DFT results

r²SCAN with spin-orbit coupling run on orthorhombic AgInTe2 (silver indium telluride) (space group Pmc2_1, #26) finished: linear coefficient of the valence edge's spin splitting in r2SCAN = 0.09 eV Å, valley splitting of the valence edge in r2SCAN = 0.000 meV
HSE06 run on trigonal Sr2Zn2O(BO3)2 (space group P-3, #147) finished: calculated band gap = 4.39 eV
r²SCAN run on hexagonal PtSb (platinum antimonide) (space group P6_3/mmc, #194), at the lattice parameters of NiSb finished: density of states within about 0.2 eV of the Fermi level = 0.289 states/eV per atom, mean Fermi velocity = 9.582 10⁵ m/s, Drude plasma energy (mean over directions) = 7.119 eV, Drude plasma energy (in the basal plane) = 7.130 eV, Drude plasma energy (along c) = 7.095 eV, resistivity times mean free path, ρλ (mean over directions) = 10.93 10⁻¹⁶ Ω m²
HSE06 run on cubic BaSrScNbO6 (space group F-43m, #216) finished: magnetic moment = 0.00 μB/atom
r²SCAN run on monoclinic ZnNi3CoO4(PO4) (space group Cm, #8) finished: magnetic moment = 0.14 μB/atom
GGA-PBEsol run on tetragonal ZrSnO4 (zirconium tin oxide) (space group I4_1/amd, #141) finished: lowest optical phonon at the zone centre (negative if imaginary) = 44.13 cm⁻¹
r²SCAN run on rutile zinc difluoride (space group P4_2/mnm, #136) finished: formation energy = -2.59 eV/atom [expt.: formation enthalpy -2.641 eV/atom (298 K, fluorine bomb calorimetry)]
EAM (force field) run on cubic intermetallic Au3Pb (space group Pm-3m, #221) finished: longitudinal speed of sound in a polycrystal = 2.831 km/s, transverse speed of sound in a polycrystal = 1.042 km/s, elastic Debye temperature = 129.7 K
r²SCAN run on HfTa15O35 (space group Amm2) finished: magnetic moment = 0.00 μB/atom
r²SCAN run on hexagonal RbCoBr3 (rubidium cobalt bromide) (space group P6_3/mmc, #194) finished: volume = 29.8 Å³/atom
PBE+D3(BJ) run on 2H-tin(IV) sulfide (space group P-3m1, #164), nanosheet, 1-layer finished: cleavage energy = 0.32 J/m2
PBEsol+DMFT at 600 K with a fixed double counting, paramagnetic run on monoclinic Mn5C2 (manganese carbide) (space group C2/c, #15), double counting: fixed, kelvin: 600 finished: paramagnet's gap by DMFT = 0.0 eV, lasting local moment by DMFT = 2.2 μB, instantaneous local moment by DMFT = 2.85 μB
GGA-PBE run on AcN (space group Fm-3m) finished: density = 9.41 g/cm³, energy above competing phases = 33 meV/atom, cohesive energy = 5.51 eV/atom, states at Fermi level = 0.13 per eV per atom
r²SCAN+rVV10 run on ScPaF8 (space group P422) finished: density = 6.02 g/cm³, cohesive energy = 5.94 eV/atom
PET-OMAD-S (machine-learned potential) run on tetragonal intermetallic Ti2CuAl (space group P4/mmm, #123) finished: elastic constant C44 = 87.79 GPa, Poisson's ratio (Hill average) = 0.349, longitudinal speed of sound in a polycrystal = 5.673 km/s, transverse speed of sound in a polycrystal = 2.732 km/s, elastic Debye temperature = 372.9 K
GGA-PBE run on fluorite-type SrCl2 (space group Fm-3m), +0.5% biaxial strain in the (110) plane finished: calculated smallest direct gap = 5.488 eV [expt.: unstrained SrCl2 (Fm-3m): band gap 7.5 eV]